Computed values

Within r2SCAN+rVV10 with HSE06 band edges, a Se$_{i}$ center in Zn$_3$Te$_2$Se in Cc is found to have a (-2/-1) thermodynamic transition level above the valence band edge of 2.20 eV and a (-2/-1) thermodynamic transition level below the conduction band edge of 0.03 eV. Interstitial S in YGaS3 in Ama2 was studied in r2SCAN+rVV10 with HSE06 band edges (remark: further charges may be stable), where its (-2/0) thermodynamic transition level above the valence band edge equals 2.02 eV and its (-2/0) thermodynamic transition level below the conduction band edge equals 0.83 eV. Within HSE06 hybrid DFT, a F$_{Te}$ center in indium monotelluride in R3m (3a (0, 0, 0.49)) is found to have a (-1/+1) thermodynamic transition level above the valence band edge of 0.40 eV and a (-1/+1) thermodynamic transition level below the conduction band edge of 0.61 eV. V_{Mg} in Ag2MgSiTe4 in I-42m was studied in r2SCAN+rVV10 with HSE06 band edges (remark: further charges may be stable), where its (-1/0) thermodynamic transition level above the valence band edge equals 0.10 eV, its (-1/0) thermodynamic transition level below the conduction band edge equals 1.32 eV, its (-2/-1) thermodynamic transition level above the valence band edge equals 0.42 eV and its (-2/-1) thermodynamic transition level below the conduction band edge equals 1.00 eV. Within HSE06 hybrid DFT, the Sn$_{Zn}$–Sn$_{Zn}$ complex in zinc oxide (remark: Sn_Zn–Sn_Zn(+4) may not be converged) is found to have a (+2/+4) thermodynamic transition level above the valence band edge of 1.51 eV and a (+2/+4) thermodynamic transition level below the conduction band edge of 1.02 eV. A F$_{O}$ center in dibarium trisilicate in P2$_1$ (2a (0.15, 0.36, 0.35)) was studied in r2SCAN with HSE06 band edges, where its (-1/+1) thermodynamic transition level above the valence band edge equals 3.85 eV and its (-1/+1) thermodynamic transition level below the conduction band edge equals 2.44 eV. A Mg$_{Sc}$ center in Li$_2$ScIO$_6$ in R3 was studied in HSE06 hybrid DFT (remark: further charges may be stable), where its (0/+1) thermodynamic transition level above the valence band edge equals 0.50 eV, its (0/+1) thermodynamic transition level below the conduction band edge equals 4.16 eV, its (-1/0) thermodynamic transition level above the valence band edge equals 0.87 eV and its (-1/0) thermodynamic transition level below the conduction band edge equals 3.79 eV. Within r2SCAN with HSE06 band edges, P on Si's site in Cu2CdSiTe2S2 in Fmm2 is found to have a (0/+1) thermodynamic transition level above the valence band edge of 0.76 eV, a (0/+1) thermodynamic transition level below the conduction band edge of 0.41 eV, a (-1/0) thermodynamic transition level above the valence band edge of 0.84 eV and a (-1/0) thermodynamic transition level below the conduction band edge of 0.33 eV. A Va$_{Cd}$ center in Ag$_2$CdSnSe$_2$S$_2$ in Fmm2 was studied in DD-RSH-CAM (remark: further charges may be stable), where its (-2/0) thermodynamic transition level above the valence band edge equals 0.58 eV and its (-2/0) thermodynamic transition level below the conduction band edge equals 0.63 eV. Within r2SCAN with HSE06 band edges, a F$_{O}$ center in tritin tetroxide in P4$_2$/mbc (8g site at (0.33, 0.83, 0.25)) is found to have a (-1/+1) thermodynamic transition level above the valence band edge of 1.67 eV and a (-1/+1) thermodynamic transition level below the conduction band edge of 0.68 eV. Within r2SCAN with HSE06 band edges, a F$_{O}$ center in scheelite-type strontium molybdate is found to have a (0/+1) thermodynamic transition level above the valence band edge of 3.76 eV and a (0/+1) thermodynamic transition level below the conduction band edge of 1.49 eV. A N$_{Sb}$ center in half-Heusler ScPtSb was studied in r2SCAN with HSE06 band edges (remark: further charges may be stable), where its (-2/-1) thermodynamic transition level above the valence band edge equals 0.27 eV, its (-2/-1) thermodynamic transition level below the conduction band edge equals 0.67 eV, its (-3/-2) thermodynamic transition level above the valence band edge equals 0.46 eV, its (-3/-2) thermodynamic transition level below the conduction band edge equals 0.48 eV, its (-4/-3) thermodynamic transition level above the valence band edge equals 0.55 eV and its (-4/-3) thermodynamic transition level below the conduction band edge equals 0.39 eV. Within HSE06 hybrid DFT, the Al$_{Hf}$–Cu$_{i}$ complex in monoclinic hafnium oxide is found to have a (-2/0) thermodynamic transition level above the valence band edge of 5.26 eV and a (-2/0) thermodynamic transition level below the conduction band edge of 0.43 eV. A Mo$_{i}$ center in anatase (titanium dioxide) was studied in HSE06 hybrid DFT, where its (+2/+3) thermodynamic transition level above the valence band edge equals 3.27 eV and its (+2/+3) thermodynamic transition level below the conduction band edge equals 0.40 eV. A Mn$_{Sn}$ center in Bi$_{12}$SnO$_{20}$ in I23 was studied in HSE06 hybrid DFT, where its (+1/+2) thermodynamic transition level above the valence band edge equals 0.46 eV, its (+1/+2) thermodynamic transition level below the conduction band edge equals 3.06 eV, its (-2/+1) thermodynamic transition level above the valence band edge equals 2.02 eV and its (-2/+1) thermodynamic transition level below the conduction band edge equals 1.50 eV. A H$_{i}$ center in rubidium tetrachlorocadmate in I4/mmm was studied in r2SCAN+rVV10 with HSE06 band edges, where its (-1/+1) thermodynamic transition level above the valence band edge equals 3.20 eV and its (-1/+1) thermodynamic transition level below the conduction band edge equals 1.39 eV. An Al$_{Sn}$ center in Ag$_2$SnSeS$_2$ in Cmc2$_1$ was studied in r2SCAN+rVV10 with HSE06 band edges, where its (-1/0) thermodynamic transition level above the valence band edge equals 0.07 eV and its (-1/0) thermodynamic transition level below the conduction band edge equals 0.97 eV. Within HSE06 hybrid DFT, a vacancy of Se next to a vacancy of Se in 2H-WSe2 in P63/mmc (remark: at or just beyond a band edge in HSE06) is found to have a (-2/-1) thermodynamic transition level above the valence band edge of 1.50 eV and a (-2/-1) thermodynamic transition level below the conduction band edge of -0.06 eV. Within DD-RSH-CAM, S vacancy in Mg4TeSe2S in P-4m2 (remark: further charges may be stable) is found to have a (0/+2) thermodynamic transition level above the valence band edge of 1.80 eV, a (0/+2) thermodynamic transition level below the conduction band edge of 1.84 eV, a (-1/0) thermodynamic transition level above the valence band edge of 3.45 eV and a (-1/0) thermodynamic transition level below the conduction band edge of 0.19 eV. Within r2SCAN meta-GGA, the Ga$_{Hf}$–Ta$_{Hf}$ complex in ordered Hf$_{0.5}$Zr$_{0.5}$O$_2$ in Pc (ordered mixed crystal) is found to have a (0/+1) thermodynamic transition level above the valence band edge of 0.10 eV, a (-1/0) thermodynamic transition level above the valence band edge of 4.20 eV and a (-2/-1) thermodynamic transition level above the valence band edge of 4.23 eV. A Cr$_{Zn}$ center in Ba$_2$ZnO$_3$ in C2/c was studied in r2SCAN with HSE06 band edges, where its (0/+1) thermodynamic transition level above the valence band edge equals 3.11 eV, its (0/+1) thermodynamic transition level below the conduction band edge equals 1.30 eV, its (-1/0) thermodynamic transition level above the valence band edge equals 3.68 eV, its (-1/0) thermodynamic transition level below the conduction band edge equals 0.72 eV, its (-2/-1) thermodynamic transition level above the valence band edge equals 4.12 eV and its (-2/-1) thermodynamic transition level below the conduction band edge equals 0.29 eV. Within DD-RSH-CAM, a H$_{i}$ center in GaTeF in Pm is found to have a (-1/+1) thermodynamic transition level above the valence band edge of 2.53 eV and a (-1/+1) thermodynamic transition level below the conduction band edge of 0.85 eV. Within DD-RSH-CAM, La on Hg's site in AgHg2AlS4 in I-42m is found to have a (0/+1) thermodynamic transition level above the valence band edge of 1.99 eV and a (0/+1) thermodynamic transition level below the conduction band edge of 0.00 eV. Within HSE06 hybrid DFT, a Va$_{Cs}$ center in Cs$_2$Te$_3$ in Cmc2$_1$ (4a (0, 0.08, 0)) (remark: further charges may be stable) is found to have a (-1/+1) thermodynamic transition level above the valence band edge of 0.35 eV and a (-1/+1) thermodynamic transition level below the conduction band edge of 0.82 eV. Within HSE06 hybrid DFT, a Va$_{Ga}$ center in Ca$_5$Ga$_6$O$_{14}$ in Cmc2$_1$ (Wyck. 8b, frac. coords. 0.24 0.1 0.27) is found to have a (+2/+3) thermodynamic transition level above the valence band edge of 0.36 eV, a (+2/+3) thermodynamic transition level below the conduction band edge of 4.55 eV, a (+1/+2) thermodynamic transition level above the valence band edge of 1.20 eV, a (+1/+2) thermodynamic transition level below the conduction band edge of 3.71 eV, a (0/+1) thermodynamic transition level above the valence band edge of 1.63 eV and a (0/+1) thermodynamic transition level below the conduction band edge of 3.28 eV. Within HSE06 hybrid DFT, an Al$_{Pb}$ center in sodium orthoplumbate in P$\bar{1}$ is found to have a (-1/0) thermodynamic transition level above the valence band edge of 1.63 eV and a (-1/0) thermodynamic transition level below the conduction band edge of 1.19 eV. Sb vacancy in Sr2YSbO6 in P21/c was studied in HSE06 hybrid DFT, where its (-3/-1) thermodynamic transition level above the valence band edge equals 2.60 eV, its (-3/-1) thermodynamic transition level below the conduction band edge equals 3.17 eV, its (-5/-3) thermodynamic transition level above the valence band edge equals 2.60 eV and its (-5/-3) thermodynamic transition level below the conduction band edge equals 3.17 eV. Within HSE06 hybrid DFT, Se vacancy in MgHg4Se5 in I-4m2 (site 2c at 0 0.5 0.25) is found to have a (+1/+2) thermodynamic transition level above the valence band edge of 0.42 eV, a (+1/+2) thermodynamic transition level below the conduction band edge of 0.00 eV, a (0/+1) thermodynamic transition level above the valence band edge of 0.42 eV and a (0/+1) thermodynamic transition level below the conduction band edge of 0.00 eV. A Va$_{B}$ center in BaBiBS$_4$ in C2/m was studied in r2SCAN with HSE06 band edges, where its (-3/-1) thermodynamic transition level above the valence band edge equals 1.79 eV and its (-3/-1) thermodynamic transition level below the conduction band edge equals 1.00 eV. Within DD-RSH-CAM, a Nb$_{Lu}$ center in scheelite lutetium niobate (remark: further charges may be stable) is found to have a (+1/+2) thermodynamic transition level above the valence band edge of 3.81 eV, a (+1/+2) thermodynamic transition level below the conduction band edge of 2.66 eV, a (0/+1) thermodynamic transition level above the valence band edge of 4.84 eV and a (0/+1) thermodynamic transition level below the conduction band edge of 1.62 eV. Within DD-RSH-CAM, a H$_{i}$ center in strontium gallate in P2$_1$/c is found to have a (-1/+1) thermodynamic transition level above the valence band edge of 5.46 eV and a (-1/+1) thermodynamic transition level below the conduction band edge of 1.16 eV. Si on O's site in ZrO2 in P42/nmc was studied in DD-RSH-CAM (remark: further charges may be stable), where its (-2/+4) thermodynamic transition level above the valence band edge equals 5.13 eV and its (-2/+4) thermodynamic transition level below the conduction band edge equals 1.52 eV.